First-principles data

With HSE06, we obtain for orthorhombic Zn$_6$SeTe$_5$ (Pmm2) a calculated minimum direct energy gap of 1.957 eV and a hole effective mass m$_h$* harmonically averaged over directions of 0.272 mₑ. With r²SCAN+rVV10, we obtain for trigonal ZrTiSnSe$_6$ (P3m1) a calculated minimum direct energy gap of 0.462 eV. With HSE06, we obtain for trigonal MgCdZn$_2$Se$_4$ (P3m1) a calculated minimum direct energy gap of 2.048 eV. Calculations on trigonal GaAlSeS (P3m1) (-1% equibiaxial strain in (0001)) with GW (G₀W₀@r²SCAN) yield a calculated minimum direct energy gap of 3.485 eV.